Calculated properties

## orthorhombic nickel monogermanide in Pnma, No. 62
MACE-MPA-0 (machine-learned potential) results
lowest Γ-point phonon frequency excluding acoustic modes (imaginary reported as negative): 96.12 1/cm

## GaInTe in P3m1, No. 156, -1% uniaxial deformation along [0001]
DFT-PBEsol results
lowest Γ-point phonon frequency excluding acoustic modes (imaginary reported as negative): 74.64 1/cm

## In2Al2N3As in Pm, -3% biaxial strain in the (001) plane
DFT (r2SCAN) results
lowest Γ-point phonon frequency excluding acoustic modes (imaginary reported as negative): 56.80 1/cm

## CsLiSe in P4/nmm
DFT (LDA) results
lowest Γ-point phonon frequency excluding acoustic modes (imaginary reported as negative): 58.25 1/cm